- Pd₃Co₄FeB₈ (P1): PET-OMat-S (machine-learned potential) unit cell volume (Z = 1) 141.0 Å³
- Au₂IrMn₂ (I4/mmm): r²SCAN unit cell volume 154.9 Å³, number of atoms in the cell 10
- VTiInBr₆ (C2): r²SCAN+U+rVV10 unit cell volume 554.9 Å³, number of formula units Z 2
- AlSc₂FeO₆ (R3): HSE06 unit cell volume (hexagonal axes, Z = 3) 312.3 Å³, volume per atom 10.41 Å³
- Zn₆Cd₆S₉TeSe₂ (P31m): r²SCAN unit cell volume 569.0 Å³, number of atoms in the cell 24, volume per atom 23.71 Å³
- Sr4PbSe5 (I4/m): rev-vdW-DF2 unit cell volume (Z = 2) 618.4 Å³
- InBPSb (P3m1): LDA unit cell volume 236.4 Å³, number of atoms in the cell 12
- CoNb₂Si₂ (C2/m): r²SCAN+rVV10 unit cell volume (20 atoms) 280.3 Å³, volume per atom 14.01 Å³
- AlYN₂ (P4/mmm): PBEsol unit cell volume (4 atoms) 47.59 Å³
- ordered Sn₀.₂₅Ge₀.₁₂₅Si₀.₆₂₅ (Cmm2): PBEsol unit cell volume (16 atoms) 376.9 Å³
- AlGa₂Sc₂N₅ (R3m): r²SCAN+D3(BJ) unit cell volume (hexagonal axes) 295.4 Å³, number of formula units Z 3, volume per atom 9.845 Å³
- Rb2MnI6 (Fm-3m): r²SCAN+rVV10 unit cell volume (Z = 4) 1388 Å³
- Pt₄ZrS₅Se₅ (Cm): r²SCAN+D3(BJ)-ATM unit cell volume 643.9 Å³, number of atoms in the cell 30
- In₃NiAg₄ (P2/m): PBEsol unit cell volume 143.3 Å³, number of atoms in the cell 8
- AlInZnSe₄ (I-4): HSE06 unit cell volume (14 atoms) 363.0 Å³
- HgSr₂O₂Cl₂ (C2/m): r²SCAN unit cell volume (14 atoms) 309.3 Å³